Computed values

Formula	Space group	Case	Functional	Remark	Result
monoclinic La<sub>2</sub>MgTiO<sub>6</sub> (lanthanum magnesium titanate)	P2<sub>1</sub>/c	Mn<sub>Mg</sub> defect	r2SCAN with HSE06 band edges	further charges may be stable	(5+/2+) thermodynamic transition level below the conduction band edge 4.80 eV; (2+/1+) thermodynamic transition level above the valence band edge 2.80 eV; (2+/1+) thermodynamic transition level below the conduction band edge 2.14 eV; (1+/0) thermodynamic transition level above the valence band edge 3.09 eV; (1+/0) thermodynamic transition level below the conduction band edge 1.85 eV
trigonal ZnS (zinc sulfide)	P3m1	Pm<sub>Zn</sub> defect, Wyck. 1b, frac. coords. 1/3 2/3 0.38	HSE06	further charges may be stable; 4f levels left out	(1+/0) thermodynamic transition level below the conduction band edge 0.04 eV
Bi2Ti4O11	C2/c	interstitial H	r2SCAN with HSE06 band edges	-	(1+/1-) thermodynamic transition level below the conduction band edge 0.23 eV
cubic SrTiO3	Pm-3m	Ta on Sr's site	r2SCAN with HSE06 band edges	further charges may be stable; The perfect crystal gains by a distortion that a defect or a carrier set off in another calculation, so it is probably unstable at 0 K, and these numbers are for the undistorted form	(3+/2+) thermodynamic transition level below the conduction band edge 0.19 eV
tetragonal magnesium fluoride	-	Cl<sub>F</sub> defect	r2SCAN with HSE06 band edges	-	(3+/2+) thermodynamic transition level below the conduction band edge 9.39 eV; (2+/1+) thermodynamic transition level above the valence band edge 1.11 eV; (2+/1+) thermodynamic transition level below the conduction band edge 8.37 eV; (1+/0) thermodynamic transition level above the valence band edge 1.62 eV; (1+/0) thermodynamic transition level below the conduction band edge 7.85 eV
orthorhombic Sr<sub>2</sub>ZnPdO<sub>5</sub>	Cmc2<sub>1</sub>	Co<sub>Zn</sub> defect	r2SCAN with HSE06 band edges	further charges may be stable	(3+/1+) thermodynamic transition level below the conduction band edge 1.81 eV